Within Boltzmann equation in r2SCAN+U, Fe2B2O5 in P-1 is found to have a share of the lattice thermal conductivity that is tunnelling between modes at 300 K by the Boltzmann equation in r2SCAN+U of 13.00 % and a mean width of the phonons, as a share of their frequency, in r2SCAN+U at 300 K of 3.3 %.